Computed values

Rb3AcSb2O6 (space group P-3m1) | DFT (r2SCAN) | field gradient Vzz (O): 7.09 ×10²¹ V/m² | field gradient's asymmetry (O): 0.16 | quadrupole coupling size (O): 4.39 MHz | highest NQR line (O): 1.31 MHz
RbNiVO4 (space group R-3) | r2SCAN+U | field gradient Vzz (Rb): -3.36 ×10²¹ V/m² | field gradient's asymmetry (Rb): 0.00 | quadrupole coupling size (Rb): 10.9 MHz | highest NQR line (Rb): 5.43 MHz | field gradient Vzz (Ni): 0.37 ×10²¹ V/m² | field gradient's asymmetry (Ni): 0.00
C24H12Br2O6 (space group P-1) | r2SCAN+rVV10 | field gradient Vzz (Br): 78.2 ×10²¹ V/m² | field gradient's asymmetry (Br): 0.02 | quadrupole coupling size (Br): 583 MHz | highest NQR line (Br): 292 MHz
BiHgCl3 (space group P-1) | r2SCAN+rVV10 | field gradient Vzz (Bi): -72.2 ×10²¹ V/m² | field gradient's asymmetry (Bi): 0.12 | quadrupole coupling size (Bi): 737 MHz | highest NQR line (Bi): 123 MHz
K3Pd3P2 (space group R-3m) | DFT (r2SCAN) | field gradient Vzz (P): -2.61 ×10²¹ V/m² | field gradient's asymmetry (P): 0.00
Mg2CdZn2Se5 (space group Imm2) | r2SCAN+rVV10 | field gradient Vzz (Zn): 0.82 ×10²¹ V/m² | field gradient's asymmetry (Zn): 0.55 | quadrupole coupling size (Zn): 2.43 MHz | highest NQR line (Zn): 0.692 MHz
Cs2RbH3 (space group I4/mmm) | r2SCAN+rVV10 | field gradient Vzz (Cs): 0.77 ×10²¹ V/m² | field gradient's asymmetry (Cs): 0.00 | quadrupole coupling size (Cs): 0.064 MHz | highest NQR line (Cs): 0.014 MHz | field gradient Vzz (Rb): -1.35 ×10²¹ V/m² | field gradient's asymmetry (Rb): 0.00
Ti2MnCoPt2Ga2 (space group P-4m2) | DFT (r2SCAN) | field gradient Vzz (Ga): -1.16 ×10²¹ V/m² | quadrupole coupling size (Ga): 4.78 MHz | highest NQR line (Ga): 2.39 MHz
CsAgHfS3 (space group P2_1/m) | r2SCAN+rVV10 | field gradient Vzz (Hf): -12.5 ×10²¹ V/m² | field gradient's asymmetry (Hf): 0.72 | quadrupole coupling size (Hf): 1015 MHz | highest NQR line (Hf): 206 MHz
Ba3Ni4Ga2 (space group C2/m) | DFT (r2SCAN) | field gradient Vzz (Ga): 9.92 ×10²¹ V/m² | field gradient's asymmetry (Ga): 0.30 | quadrupole coupling size (Ga): 41.0 MHz | highest NQR line (Ga): 20.8 MHz
Sc4FeAg (space group C2/c) | DFT (r2SCAN) | field gradient Vzz (Fe): -4.52 ×10²¹ V/m² | field gradient's asymmetry (Fe): 0.02 | field gradient Vzz (Ag): 6.88 ×10²¹ V/m² | field gradient's asymmetry (Ag): 0.89
Sr3Pb3SnS8 (space group R-3m) | r2SCAN+rVV10 | field gradient Vzz (Sn): -1.03 ×10²¹ V/m² | field gradient's asymmetry (Sn): 0.00
Ti5Nb2Au (space group I4/mmm) | DFT (r2SCAN) | field gradient Vzz (Nb): 10.6 ×10²¹ V/m² | field gradient's asymmetry (Nb): 0.03 | quadrupole coupling size (Nb): 81.9 MHz | highest NQR line (Nb): 13.6 MHz
CsLiHfS3 (space group Cmcm) | DFT (r2SCAN) | field gradient Vzz (Cs): 10.4 ×10²¹ V/m² | field gradient's asymmetry (Cs): 0.31 | quadrupole coupling size (Cs): 0.863 MHz | highest NQR line (Cs): 0.183 MHz | field gradient Vzz (Li): -0.029 ×10²¹ V/m² | field gradient's asymmetry (Li): 0.57
NpCoGe (space group P-1) | DFT (r2SCAN) | field gradient Vzz (Co): -0.90 ×10²¹ V/m² | field gradient's asymmetry (Co): 0.33 | quadrupole coupling size (Co): 9.11 MHz | highest NQR line (Co): 1.93 MHz | field gradient Vzz (Ge): 1.80 ×10²¹ V/m² | field gradient's asymmetry (Ge): 0.09
LaYV2O8 (space group I-4m2) | DFT (r2SCAN) | field gradient Vzz (La): 4.85 ×10²¹ V/m² | field gradient's asymmetry (La): 0.00 | quadrupole coupling size (La): 24.2 MHz | highest NQR line (La): 5.18 MHz | field gradient Vzz (Y): 0.80 ×10²¹ V/m² | field gradient's asymmetry (Y): 0.00
C6H18Cl3InO3S3 (space group P-1) | r2SCAN+rVV10 | field gradient Vzz (In): 2.48 ×10²¹ V/m² | field gradient's asymmetry (In): 0.60 | quadrupole coupling size (In): 46.4 MHz | highest NQR line (In): 7.50 MHz
Fe2Pt2Cu3 (space group C2/m) | DFT (r2SCAN) | field gradient Vzz (Fe): 3.41 ×10²¹ V/m² | field gradient's asymmetry (Fe): 0.89
La6Co3Ga (space group P2_1/m) | DFT (r2SCAN) | field gradient Vzz (Ga): 7.42 ×10²¹ V/m² | field gradient's asymmetry (Ga): 0.29 | quadrupole coupling size (Ga): 30.7 MHz | highest NQR line (Ga): 15.6 MHz
Mg8Au2Sn (space group Cm) | DFT (r2SCAN) | field gradient Vzz (Sn): 3.42 ×10²¹ V/m² | field gradient's asymmetry (Sn): 0.35
CsKB2Br8 (space group P-3) | r2SCAN+rVV10 | field gradient Vzz (Cs): 3.29 ×10²¹ V/m² | field gradient's asymmetry (Cs): 0.00 | quadrupole coupling size (Cs): 0.273 MHz | highest NQR line (Cs): 0.059 MHz | field gradient Vzz (K): -0.38 ×10²¹ V/m² | field gradient's asymmetry (K): 0.00
Fe2PtGa (space group P4/mmm) | DFT (r2SCAN) | field gradient Vzz (Fe): 5.48 ×10²¹ V/m² | field gradient's asymmetry (Fe): 0.93 | field gradient Vzz (Ga): 0.95 ×10²¹ V/m² | field gradient's asymmetry (Ga): 0.00 | quadrupole coupling size (Ga): 3.93 MHz | highest NQR line (Ga): 1.97 MHz
Li4BiNiO6 (space group C2) | r2SCAN+U | field gradient Vzz (Bi): -14.5 ×10²¹ V/m² | field gradient's asymmetry (Bi): 0.47 | quadrupole coupling size (Bi): 148 MHz | highest NQR line (Bi): 24.3 MHz | field gradient Vzz (Ni): 8.07 ×10²¹ V/m² | field gradient's asymmetry (Ni): 0.06
MgCoRuP2 (space group I-4m2) | DFT (r2SCAN) | field gradient Vzz (P): 1.48 ×10²¹ V/m² | field gradient's asymmetry (P): 0.93
Fr2YCuBr6 (space group Fm-3m) | r2SCAN+rVV10 | field gradient Vzz (Fr): 0.00 ×10²¹ V/m² | field gradient Vzz (Y): 0.00 ×10²¹ V/m² | field gradient Vzz (Cu): 0.00 ×10²¹ V/m² | field gradient Vzz (Br): 15.4 ×10²¹ V/m² | field gradient's asymmetry (Br): 0.00 | quadrupole coupling size (Br): 115 MHz
K2CaSi2O5(CO3) (space group P6322) | DFT (r2SCAN) | field gradient Vzz (K): -0.52 ×10²¹ V/m² | field gradient's asymmetry (K): 0.00 | quadrupole coupling size (K): 0.755 MHz | highest NQR line (K): 0.378 MHz | field gradient Vzz (Ca): -2.35 ×10²¹ V/m² | field gradient's asymmetry (Ca): 0.00
Li2UCl6 (space group P-31c) | r2SCAN+rVV10 | field gradient Vzz (Cl): 2.13 ×10²¹ V/m² | field gradient's asymmetry (Cl): 0.22 | quadrupole coupling size (Cl): 4.20 MHz | highest NQR line (Cl): 2.12 MHz
Sr2RhPt3In4 (space group P-4m2) | DFT (r2SCAN) | field gradient Vzz (Sr): 1.56 ×10²¹ V/m² | field gradient's asymmetry (Sr): 0.10 | quadrupole coupling size (Sr): 11.5 MHz | highest NQR line (Sr): 1.92 MHz | field gradient's asymmetry (Rh): 0.00
SrAg2SiS4 (space group I222) | DFT (r2SCAN) | field gradient Vzz (Si): 0.65 ×10²¹ V/m² | field gradient's asymmetry (Si): 0.02 | field gradient Vzz (S): 9.18 ×10²¹ V/m² | field gradient's asymmetry (S): 0.72 | quadrupole coupling size (S): 15.4 MHz | highest NQR line (S): 8.34 MHz
Y4MgNi (space group F-43m) | DFT (r2SCAN) | field gradient Vzz (Mg): -0.14 ×10²¹ V/m² | field gradient's asymmetry (Mg): 0.00 | quadrupole coupling size (Mg): 0.666 MHz | highest NQR line (Mg): 0.200 MHz | field gradient Vzz (Ni): 7.48 ×10²¹ V/m² | field gradient's asymmetry (Ni): 0.00
Ti6NiSb2 (space group P-62m) | DFT (r2SCAN) | field gradient Vzz (Ni): 5.08 ×10²¹ V/m² | field gradient's asymmetry (Ni): 0.04 | quadrupole coupling size (Ni): 19.9 MHz | highest NQR line (Ni): 9.96 MHz | field gradient Vzz (Sb): 5.87 ×10²¹ V/m² | field gradient's asymmetry (Sb): 0.08
BaPtIn3 (space group P4/nmm) | DFT (r2SCAN) | field gradient Vzz (Ba): 3.95 ×10²¹ V/m² | field gradient's asymmetry (Ba): 0.00 | quadrupole coupling size (Ba): 22.5 MHz | highest NQR line (Ba): 11.3 MHz